DFT results

Crystal, Space group, Functional, Result
Sc3MgGa12, P4/mmm, r2SCAN, interband ε2 (3 eV) 13; interband ε2 (5 eV) 7.3
monoclinic Ag1 Ca1 In3, P2_1/m, r2SCAN, interband ε2 (3 eV) 12; interband ε2 (5 eV) 3.2
rhombohedral Bi1 S1 Sc2, R3m, r2SCAN, interband ε2 (0.5 eV) 22; interband ε2 (0.75 eV) 13; interband ε2 (1 eV) 17; interband ε2 (1.25 eV) 20; interband ε2 (1.5 eV) 19; interband ε2 (2 eV) 17
hexagonal Au1 La1 Pd1 Sn1, P6_3mc, r2SCAN, interband ε2 (0.5 eV) 85; interband ε2 (0.75 eV) 32; interband ε2 (1 eV) 16; interband ε2 (1.25 eV) 9.9; interband ε2 (1.5 eV) 10; interband ε2 (2 eV) 11
cubic Ho1 Tl3, Pm-3m, r2SCAN, interband ε2 (3 eV) 9.8; interband ε2 (5 eV) 5.7
triclinic Ag5 Au2 Pd2, P-1, r2SCAN, interband ε2 (0.5 eV) 62; interband ε2 (0.75 eV) 24; interband ε2 (1 eV) 10; interband ε2 (1.25 eV) 8.8; interband ε2 (1.5 eV) 11; interband ε2 (2 eV) 10
rhombohedral Mg4 N8 Nb1 Ta3, R-3m, r2SCAN, interband ε2 (0.5 eV) 2.5; interband ε2 (0.75 eV) 0.72; interband ε2 (1 eV) 0.40; interband ε2 (1.25 eV) 0.35; interband ε2 (1.5 eV) 0.37; interband ε2 (2 eV) 0.35
tetragonal Al2 Au1 Ba1 Si1, I4mm, r2SCAN, interband ε2 (0.5 eV) 58; interband ε2 (0.75 eV) 46; interband ε2 (1 eV) 20; interband ε2 (1.25 eV) 16; interband ε2 (1.5 eV) 13; interband ε2 (2 eV) 21
hexagonal Hf1 Ni6 Ta1, P-6m2, r2SCAN, interband ε2 (3 eV) 20; interband ε2 (5 eV) 11
tetragonal ordered CaGa1.5Al2.5, P-4m2, r2SCAN, interband ε2 (3 eV) 25; interband ε2 (5 eV) 4.6
tetragonal Fe2 V1 Zn1, P4/mmm, r2SCAN, interband ε2 (0.5 eV) 43; interband ε2 (0.75 eV) 42; interband ε2 (1 eV) 28; interband ε2 (1.25 eV) 39; interband ε2 (1.5 eV) 31; interband ε2 (2 eV) 34
tetragonal Ba1 Bi2 Sc2, I4/mmm, r2SCAN+rVV10, interband ε2 (3 eV) 9.4; interband ε2 (5 eV) 9.2
tetragonal As1 Cu2 Pd1 Se4, I-4, r2SCAN, interband ε2 (3 eV) 7.9; interband ε2 (5 eV) 5.2
triclinic Ag1 Br4 I2, P1, r2SCAN+rVV10, interband ε2 (0.5 eV) 4.3; interband ε2 (0.75 eV) 15; interband ε2 (1 eV) 6.1; interband ε2 (1.25 eV) 4.1; interband ε2 (1.5 eV) 8.2; interband ε2 (2 eV) 17
trigonal Au4 Ba3 In2 Zn2, P-3m1, r2SCAN, interband ε2 (3 eV) 7.5; interband ε2 (5 eV) 5.5
tetragonal Ag1 Cu1 Hg1 S4 Sn1, I-4, r2SCAN, interband ε2 (0.5 eV) 3.3; interband ε2 (0.75 eV) 3.1; interband ε2 (1 eV) 3.0; interband ε2 (1.25 eV) 3.3; interband ε2 (1.5 eV) 4.3; interband ε2 (2 eV) 5.0
Rh2PtZn, I-4m2, r2SCAN, interband ε2 (0.5 eV) 113; interband ε2 (0.75 eV) 79; interband ε2 (1 eV) 60; interband ε2 (1.25 eV) 55; interband ε2 (1.5 eV) 42; interband ε2 (2 eV) 36
trigonal In1 Mg2 Pt3, P-3m1, r2SCAN, interband ε2 (3 eV) 8.5; interband ε2 (5 eV) 5.8
cubic Al1 Cr1 Fe1 V1, F-43m, r2SCAN, interband ε2 (3 eV) 21; interband ε2 (5 eV) 8.0
cubic Ba6 In2 O1 Pt1, Fm-3m, r2SCAN, interband ε2 (0.5 eV) 44; interband ε2 (0.75 eV) 24; interband ε2 (1 eV) 17; interband ε2 (1.25 eV) 11; interband ε2 (1.5 eV) 9.2; interband ε2 (2 eV) 6.8
orthorhombic Al1 Ca3 Mg1, Cmcm, r2SCAN, interband ε2 (0.5 eV) 69; interband ε2 (0.75 eV) 44; interband ε2 (1 eV) 25; interband ε2 (1.25 eV) 24; interband ε2 (1.5 eV) 15; interband ε2 (2 eV) 9.0
tetragonal ordered Mg0.8Zn0.2Rh, P4/mmm, r2SCAN, interband ε2 (0.5 eV) 51; interband ε2 (0.75 eV) 21; interband ε2 (1 eV) 12; interband ε2 (1.25 eV) 10; interband ε2 (1.5 eV) 9.2; interband ε2 (2 eV) 9.5
trigonal La1 Ni2 P2 Zr1, P-3m1, r2SCAN, interband ε2 (3 eV) 11; interband ε2 (5 eV) 8.5
monoclinic Pd2 Se1 Te2, P2_1/m, r2SCAN, interband ε2 (0.5 eV) 95; interband ε2 (0.75 eV) 64; interband ε2 (1 eV) 41; interband ε2 (1.25 eV) 31; interband ε2 (1.5 eV) 26; interband ε2 (2 eV) 18